First-principles data

Compound; Space group; Theory; Result
C2H10AlN; P21/c; r2SCAN+rVV10; "principal component of the electric field gradient at the nitrogen site -7.19 ×10²¹ V/m²; EFG asymmetry parameter η at the N site 0.36; N quadrupolar coupling constant CQ (absolute value) 3.56 MHz; highest NQR transition frequency for N 2.99 MHz; principal component of the electric field gradient at the aluminum site 3.66 ×10²¹ V/m²; EFG asymmetry parameter η at the Al site 0.76"
Rb2AgIn7; P-4m2; r2SCAN; atomic volume 30.3 Å³/atom